First-principles data

Task: estimate the DFT-r2SCAN result for rhombohedral BaMg(SO$_4$)$_2$ in R-3 (evaluated at temperature T = 600 K).
Answer: frequency at which the normalised accumulated lattice thermal conductivity for 100 nm crystallites reaches 50% 68 1/cm and frequency at which the normalised accumulated lattice thermal conductivity for 100 nm crystallites reaches 90% 217 1/cm

Q: What does r²SCAN+U give for monoclinic SrCoP$_2$O$_7$ in P2$_1$/c (evaluated at temperature T = 600 K)?
A: The frequency at which the normalised accumulated lattice thermal conductivity for 100 nm crystallites reaches 50% is 60 1/cm and the frequency at which the normalised accumulated lattice thermal conductivity for 100 nm crystallites reaches 90% is 182 1/cm.

Q: What does r²SCAN+U give for orthorhombic barium thulium nickel oxide BaTm$_2$NiO$_5$ in Immm (evaluated at temperature T = 300 K)?
A: The frequency at which the normalised accumulated lattice thermal conductivity for 100 nm crystallites reaches 50% is 79 1/cm and the frequency at which the normalised accumulated lattice thermal conductivity for 100 nm crystallites reaches 90% is 303 1/cm.

Q: What does r²SCAN+U give for MnInO3 in P63cm (at 600 K)?
A: The frequency at which the normalised accumulated lattice thermal conductivity for 100 nm crystallites reaches 50% is 82 1/cm and the frequency at which the normalised accumulated lattice thermal conductivity for 100 nm crystallites reaches 90% is 342 1/cm.

Task: estimate the r²SCAN+rVV10 result for cubic Cs$_3$SbS$_3$ in P2$_1$3 (evaluated at temperature T = 300 K).
Answer: frequency at which the normalised accumulated lattice thermal conductivity for 100 nm crystallites reaches 50% 17 1/cm and frequency at which the normalised accumulated lattice thermal conductivity for 100 nm crystallites reaches 90% 47 1/cm

Q: What does DFT-r2SCAN give for Mg2C3 in C2/m (at 600 K)?
A: The frequency at which the normalised accumulated lattice thermal conductivity for 100 nm crystallites reaches 50% is 170 1/cm and the frequency at which the normalised accumulated lattice thermal conductivity for 100 nm crystallites reaches 90% is 339 1/cm.

Task: estimate the r²SCAN+U result for orthorhombic La$_2$CrSbO$_7$ in Imma (evaluated at temperature T = 300 K).
Answer: frequency at which the normalised accumulated lattice thermal conductivity for 100 nm crystallites reaches 50% 74 1/cm and frequency at which the normalised accumulated lattice thermal conductivity for 100 nm crystallites reaches 90% 241 1/cm

Task: estimate the DFT-r2SCAN result for distorted perovskite calcium hafnium sulfide (evaluated at temperature T = 300 K).
Answer: frequency at which the normalised accumulated lattice thermal conductivity for 100 nm crystallites reaches 50% 52 1/cm and frequency at which the normalised accumulated lattice thermal conductivity for 100 nm crystallites reaches 90% 153 1/cm

Q: What does r²SCAN+rVV10 give for tetragonal Sr$_4$SiP$_4$ in P4$_2$/nmc (evaluated at temperature T = 600 K)?
A: The frequency at which the normalised accumulated lattice thermal conductivity for 100 nm crystallites reaches 50% is 50 1/cm and the frequency at which the normalised accumulated lattice thermal conductivity for 100 nm crystallites reaches 90% is 114 1/cm.

Q: What does r²SCAN+rVV10 give for orthorhombic Sr$_3$TaP$_3$O in Pnma (evaluated at temperature T = 600 K)?
A: The frequency at which the normalised accumulated lattice thermal conductivity for 100 nm crystallites reaches 50% is 48 1/cm and the frequency at which the normalised accumulated lattice thermal conductivity for 100 nm crystallites reaches 90% is 92 1/cm.

Task: estimate the r²SCAN+rVV10 result for tetragonal AgIn$_2$AsS$_2$ in I-4m2 (evaluated at temperature T = 300 K).
Answer: frequency at which the normalised accumulated lattice thermal conductivity for 100 nm crystallites reaches 50% 50 1/cm and frequency at which the normalised accumulated lattice thermal conductivity for 100 nm crystallites reaches 90% 122 1/cm

Task: estimate the DFT-r2SCAN result for tetragonal Al$_4$C$_2$SeS in I-4 (evaluated at temperature T = 300 K).
Answer: frequency at which the normalised accumulated lattice thermal conductivity for 100 nm crystallites reaches 50% 122 1/cm and frequency at which the normalised accumulated lattice thermal conductivity for 100 nm crystallites reaches 90% 275 1/cm

Task: estimate the DFT-r2SCAN result for tetragonal gadolinium molybdenum oxide Gd$_2$MoO$_6$ in I4$_1$/acd (evaluated at temperature T = 600 K).
Answer: frequency at which the normalised accumulated lattice thermal conductivity for 100 nm crystallites reaches 50% 153 1/cm and frequency at which the normalised accumulated lattice thermal conductivity for 100 nm crystallites reaches 90% 530 1/cm

Q: What does DFT-r2SCAN give for monoclinic calcium iron nitride Ca$_2$FeN$_2$ in C2/m (evaluated at temperature T = 600 K)?
A: The frequency at which the normalised accumulated lattice thermal conductivity for 100 nm crystallites reaches 50% is 94 1/cm and the frequency at which the normalised accumulated lattice thermal conductivity for 100 nm crystallites reaches 90% is 209 1/cm.

Task: estimate the r²SCAN+rVV10 result for CrPSeS3 in C2/m (at 600 K).
Answer: frequency at which the normalised accumulated lattice thermal conductivity for 100 nm crystallites reaches 50% 54 1/cm and frequency at which the normalised accumulated lattice thermal conductivity for 100 nm crystallites reaches 90% 143 1/cm

Q: What does r²SCAN+U give for GaCrO3 in C2/c (at 600 K)?
A: The frequency at which the normalised accumulated lattice thermal conductivity for 100 nm crystallites reaches 50% is 98 1/cm and the frequency at which the normalised accumulated lattice thermal conductivity for 100 nm crystallites reaches 90% is 269 1/cm.